Calculations on TaNb2Ga2 (P4/mbm) with r2SCAN yield a field gradient Vzz (Ta) of 1.46 ×10²¹ V/m², a field gradient's asymmetry (Ta) of 0.00, a quadrupole coupling size (Ta) of 112 MHz, a highest NQR line (Ta) of 24.0 MHz, a field gradient Vzz (Nb) of 2.13 ×10²¹ V/m² and a field gradient's asymmetry (Nb) of 0.51.
With r²SCAN+rVV10, we obtain for Cu2ZnGeTe4 (I-42m) (at 300 K) a frequency below which heat is carried (50%) of 35 cm-1 and a frequency below which heat is carried (90%) of 75 cm-1.
Calculations on the (10-11) surface of BaCaAs2 (P-6m2) (ending in half a plane of As over Ba, from the bulk band edges) with HSE06 yield a surface electron affinity of 3.2 eV.
Calculations on N_i migration in ordered Hf0.5Zr0.5O2 (ordered ferroelectric, q=+3) with r2SCAN (remark: this method missed its lab check) yield a migration barrier (along [1 -1 0]) of 0.94 eV.